Compound	Symmetry	Case	Theory	Result
Lu<sub>3</sub>GaC	Pm-3m, #221	-	DFT-r2SCAN	ΔH<sub>f</sub> -0.7 eV/atom
CsTl(SO<sub>4</sub>)<sub>2</sub>	P-3, #147	-	DFT-r2SCAN	V<sub>zz</sub>(Cs) 6.36 ×10²¹ V/m²; EFG asymmetry (Cs) 0.00; Cs quadrupolar coupling magnitude 0.528 MHz; highest NQR transition frequency for Cs 0.113 MHz; V<sub>zz</sub>(Tl) -4.81 ×10²¹ V/m²; EFG asymmetry (Tl) 0.00
K<sub>2</sub>LaPuS<sub>4</sub>	P2/m, #10	-	r2SCAN+rVV10	volume 28 Å3/atom
B2 HfNi	Pm-3m	-	DFT-r2SCAN	volume 16 Å3/atom
BaAu<sub>3</sub>Si<sub>2</sub>	C2/m, #12	-	DFT-r2SCAN	5p-projected electron count per Ba site in the occupied bands 6.0; DOS-weighted average of E − E<sub>F</sub> over occupied Ba 5p states -14.13 eV; 5d-projected electron count per Au site in the occupied bands 9.6; DOS-weighted average of E − E<sub>F</sub> over occupied Au 5d states -5.48 eV; 3p-projected electron count per Si site in the occupied bands 3.2; DOS-weighted average of E − E<sub>F</sub> over occupied Si 3p states -4.00 eV
Sr<sub>4</sub>PdPt	P4/mmm, #123	-	DFT-r2SCAN	VLT (10 nm film) 49 %; width of the energy range where the principal components of Re ε differ in sign 0.00 eV; average imaginary part of the interband relative permittivity (800–2500 nm) 29
Ca<sub>4</sub>SbBr<sub>5</sub>	C2/m, #12	ε = +3% along [010], all other strain components zero	PBEsol+D3(BJ)	CBM effective mass 0.53 mₑ
Fe<sub>3</sub>O<sub>4</sub>F<sub>2</sub>	C2/m, #12	-	r2SCAN+U	elastic constant C<sub>44</sub> 63.6 GPa; elastic constant C<sub>55</sub> 90.4 GPa; elastic constant C<sub>66</sub> 52.9 GPa; elastic constant C<sub>15</sub> 25.0 GPa; elastic constant C<sub>25</sub> 46.5 GPa; elastic constant C<sub>35</sub> 24.8 GPa